Simulation summary

## TbB2C2 [P4/mbm]
DFT (PBEsol) results
smallest principal value of the phonon-limited resistivity tensor at 300 K: 14.35 μΩ·cm
ratio of the resistivity along the least conductive direction to that along the most conductive: 1.02
phonon-limited electrical resistivity at 77 K from the Ziman formula: 1.23 μΩ·cm
phonon-limited (1/ρ)(dρ/dT) at T = 300 K: 0.470 % per K
Drude transport lifetime τ_tr at T = 300 K: 12.2 fs
plasma frequency (PBEsol): 5.25 eV

## CsCl-type PdCa [Pm-3m]
DFT (PBEsol) results
smallest principal value of the phonon-limited resistivity tensor at 300 K: 7.67 μΩ·cm
ratio of the resistivity along the least conductive direction to that along the most conductive: 1.00
phonon-limited electrical resistivity at 77 K from the Ziman formula: 1.63 μΩ·cm
phonon-limited (1/ρ)(dρ/dT) at T = 300 K: 0.345 % per K
Drude transport lifetime τ_tr at T = 300 K: 28.2 fs
plasma frequency (PBEsol): 4.75 eV